First-principles data

## HgCdTe2(100) [zincblende (110)] covered by NaErS2(10-14)
r²SCAN+rVV10 with HSE06 band edges results
remark: 4f levels left out
valence band offset ΔEv (positive if lower in HgCdTe2): -0.90 eV
conduction band offset ΔEc (positive if lower in HgCdTe2): 1.81 eV